Calculated properties

Cd4 Te5 Zn1 (#160), phosphorus atom occupying a tellurium lattice site
functional: the study of a defect in HSE06 (in r2SCAN+rVV10's lattice)
E_C − E_D (HSE06): 1.39 eV
HSE06 defect acceptor level above the VBM: 0.20 eV
HSE06 ionization energy of the deepest defect level, measured from the nearer band edge: 0.20 eV